First-principles data

Q: What does r2SCAN give for monoclinic CsNaBe2F6 in P2_1, No. 4?
A: The volume of the conventional unit cell is 314.0 Å³ and the number of formula units Z is 2.

Task: estimate the r2SCAN+D4 result for monoclinic BiScO2(OH)2 in Cm, No. 8.
Answer: volume of the conventional unit cell (16 atoms) 194.6 Å³

Q: What does r2SCAN give for orthorhombic Ba5Ca3Nb9O27 in Cmm2, No. 35?
A: The volume of the conventional unit cell (Z = 2) is 1191 Å³.

Q: What does HSE06 give for orthorhombic Ni4AuCuSn2 in Amm2, No. 38?
A: The volume of the conventional unit cell is 221.2 Å³, the number of formula units Z is 2 and the volume per atom is 13.82 Å³.